Computed values

According to r2SCAN, trigonal In2Al4As5P (#156) has a unit cell volume of 290.3 Å³ and a number of atoms in the cell of 12.
At the r2SCAN level, hexagonal Ba3Co(CN)3 (#176) shows a conventional cell volume of 411.2 Å³, a number of formula units Z of 2 and a volume per atom of 20.56 Å³.
At the r2SCAN level, hexagonal BaScZn4 (#191) shows a unit-cell volume (6 atoms) of 133.6 Å³.
According to SevenNet-0+D3(BJ) (machine-learned potential), orthorhombic NbAsO5 (#62) has a unit cell volume of 456.5 Å³ and a number of formula units Z of 4.
At the r2SCAN level, orthorhombic Ca2Au9Ga3 (#21) shows a volume of the unit cell (28 atoms) of 528.1 Å³.
According to r²SCAN+D3(BJ)-ATM+SOC, AgHg2GaTe4 (I-42m) has a cell volume V (16 atoms) of 518.8 Å³.
According to MACE-MPA-0 (machine-learned potential), hexagonal Pd7Al2Ga2 (#187) has a unit cell volume (11 atoms) of 175.1 Å³.
According to rSCAN, rhombohedral LiTaN2 (#166) has a volume of the conventional unit cell (hexagonal axes, Z = 3) of 124.5 Å³ and a volume per atom of 10.38 Å³.
At the PBE level, gamma-CuI shows a conventional cell volume of 224.2 Å³, a number of atoms in the cell of 8 and a volume per atom of 28.02 Å³.
At the r²SCAN+SOC level, rhombohedral HfZrAsN (#160) shows a unit cell volume (hexagonal axes, Z = 3) of 186.9 Å³ and a volume per atom of 15.58 Å³.
At the PBE level, D019 Fe3Ga shows a unit cell volume (8 atoms) of 97.14 Å³.
At the r²SCAN+rVV10 level, rhombohedral K2SnGeBr6 (#146) shows a volume of the unit cell (hexagonal axes, 30 atoms) of 1057 Å³.
At the HSE06 level, orthorhombic CeZn2GaAl (#44) shows a volume of the conventional unit cell (10 atoms) of 195.5 Å³.
At the r2SCAN level, MgAgSb (I-4c2) shows a volume of the conventional unit cell of 1076 Å³ and a number of formula units Z of 16.
At the r2SCAN level, tetragonal MnRuZn2 (#123) shows a conventional cell volume (Z = 1) of 54.68 Å³.
According to r²SCAN+rVV10, tetragonal MgCd4Te5 (#119) has a volume of the conventional unit cell of 687.8 Å³ and a number of atoms in the cell of 20.